Within PBEsol+D3(BJ), BeGeAs2 (space group I-42d) is found to have an atomic volume of 19 A^3/atom.